Simulation summary

Within DFT (PBE), NbSi₄C₅ [P3m1] is found to have a unit cell volume (10 atoms) of 112.8 Å³.

Within DFT (PBEsol), Zr₃TiNi₄Ge₄ [P4̄3m] is found to have a conventional cell volume (12 atoms) of 192.0 Å³.

Within DFT (PBEsol), Fr₂AgGaF₆ [Fm3̄m] is found to have a volume of the unit cell (40 atoms) of 694.4 Å³ and a volume per atom of 17.36 Å³.

CuAu-ordered Ga2SbAs [P-4m2] was studied in PET-OMat-S (machine-learned potential), where its unit cell volume equals 107.5 Å³, its number of formula units Z equals 1 and its volume per atom equals 26.87 Å³.

wurtzite zinc monosulfide [P6₃mc] was studied in vdW-DF2, where its volume of the conventional unit cell equals 86.76 Å³ and its number of formula units Z equals 2.

Within DFT (PBE), Hg3PbTe4 [Cm] is found to have a unit-cell volume of 602.8 Å³ and a number of formula units Z of 2.

Within r2SCAN meta-GGA, BaBiBS₄ [C2/m] is found to have a unit cell volume (Z = 4) of 713.8 Å³.

Within PET-OMAD-S (machine-learned potential), Mg₃ZnSe₄ [P3m1] is found to have a volume of the unit cell of 201.4 Å³, a number of formula units Z of 1 and a volume per atom of 25.18 Å³.